KNd2CuS4 (Cmcm) was studied in PBEsol, harmonic, where its upper edge of the PBEsol phonon spectrum equals 327 cm^-1, its GGA-PBEsol frequency of the leading phonon instability (negative, 0 if absent) equals 0 cm^-1, its softest optical mode frequency at q = 0 in GGA-PBEsol (negative if unstable) equals 34 cm^-1, its average Cu vibrational frequency (PBEsol) equals 118 cm^-1, its PBEsol rms displacement of Cu along one axis at 298 K equals 0.113 Å and its PBEsol rms displacement of Cu along one axis at 0 K equals 0.051 Å.

Ag1 Sn1 Tm1 (P-62m) was studied in PBEsol, harmonic, where its upper edge of the PBEsol phonon spectrum equals 188 cm^-1, its GGA-PBEsol frequency of the leading phonon instability (negative, 0 if absent) equals 0 cm^-1, its softest optical mode frequency at q = 0 in GGA-PBEsol (negative if unstable) equals 51 cm^-1, its average Sn vibrational frequency (PBEsol) equals 132 cm^-1, its PBEsol rms displacement of Sn along one axis at 298 K equals 0.089 Å and its PBEsol rms displacement of Sn along one axis at 0 K equals 0.0367 Å.